{"formula": "matlockite-type bismuth(III) oxybromide", "xc": "r2SCAN+rVV10", "unit cell volume [Å³]": 125.6, "number of formula units Z": 2}
{"formula": "MoSi2", "sg": "Fm-3m", "xc": "DFT (PBE)", "unit cell volume (12 atoms) [Å³]": 201.4}
{"formula": "tetragonal HfPdIn2", "sg": "P4/mmm", "xc": "vdW-DF3-opt1", "unit cell volume (4 atoms) [Å³]": 76.25}
{"formula": "BaPd(IO3)4", "sg": "P1", "xc": "r2SCAN meta-GGA", "unit cell volume [Å³]": 304.4, "number of atoms in the cell": 18}
{"formula": "monoclinic NaLiCaSiTe4", "sg": "P2_1/m", "xc": "HSE06 hybrid DFT", "unit cell volume [Å³]": 492.8, "number of atoms in the cell": 16}
{"formula": "monoclinic Cr5S3Cl4", "sg": "Cm", "xc": "r2SCAN+rVV10", "unit cell volume [Å³]": 452.2, "number of atoms in the cell": 24}
{"formula": "Sn4GeSe10", "sg": "P-3m1", "xc": "PBE+D3(BJ)", "unit cell volume [Å³]": 371.8, "number of formula units Z": 1, "volume per atom [Å³]": 24.78}
{"formula": "orthorhombic Li2MgPdO3", "sg": "Pmmm", "xc": "r2SCAN meta-GGA", "unit cell volume (Z = 3) [Å³]": 214.6}
{"formula": "Cd5S3Te2", "sg": "I-4m2", "xc": "rev-vdW-DF2", "unit cell volume [Å³]": 597.8, "number of formula units Z": 2}
{"formula": "Nd2LuPt2", "sg": "R-3", "xc": "r2SCAN meta-GGA", "unit cell volume (hexagonal axes, 45 atoms) [Å³]": 1134}
{"formula": "trigonal CaCd2As2", "sg": "P-3m1", "xc": "HSE06 hybrid DFT", "unit cell volume [Å³]": 121.8, "number of atoms in the cell": 5, "volume per atom [Å³]": 24.35}
{"formula": "wurtzite GaN", "sg": "P63mc", "xc": "rev-vdW-DF2", "unit cell volume (Z = 2) [Å³]": 46.48}